First-principles data

PbB2S4 [I422, No. 97], using the PbB2Se4 cell parameters / TASK / calculated band gap: 3.20 eV
CaMgPd2Si2 [P-3m1, No. 164], ε_[11-20] = +1%, uniaxial / r2SCAN meta-GGA / calculated band gap: 0.00 eV
ferroelectric tin thiohypodiphosphate, r²SCAN-relaxed geometry / G0W0 from r²SCAN / calculated band gap: 3.26 eV
AgIn3As2S2 [P-4m2, No. 115] / r²SCAN+rVV10 / calculated band gap: 0.18 eV
alpha-tin monosulfide [Pnma, No. 62], (010) biaxial strain, ε = +1.2% / mBJ / calculated band gap: 1.36 eV; vs observed: unstrained SnS (orthorhombic, Pnma): band gap = 1.11 eV (single crystal, 77 K, indirect, optical absorption)
K2BaPuO4 [P2/m] / HSE06 hybrid DFT / calculated band gap: 3.10 eV
Ba3OS2 [P-3m1, No. 164], P3m1-ordered, unlike-pair fraction 33% / r²SCAN0 / calculated band gap: 3.99 eV
Mn2Pt9Ag [P4/mmm, No. 123] / r2SCAN meta-GGA / calculated band gap: 0.00 eV
K2CaCeSe4 [P2/m, No. 10] / HSE06 hybrid DFT / calculated band gap: 1.78 eV
CdSnZn2Te4 [C2/m, No. 12] / DFT (PBEsol) / calculated band gap: 0.00 eV
Y3ZnIn2 [P4/mmm, No. 123] / r2SCAN meta-GGA / calculated band gap: 0.00 eV
Zr3O [P6322, No. 182] / MN12-SX / calculated band gap: 0.00 eV
Rb2LiGaBr6 [Fm-3m, No. 225] / HSE06 hybrid DFT / calculated band gap: 2.42 eV
CdIn2SiAs4 [I-42m, No. 121] / HSE06 hybrid DFT / calculated band gap: 0.98 eV
Cr2P5O16 [P2/c, No. 13] / r2SCAN meta-GGA / calculated band gap: 0.14 eV
Cs2SiP2 [Ibam, No. 72] / HSE06 hybrid DFT / calculated band gap: 2.03 eV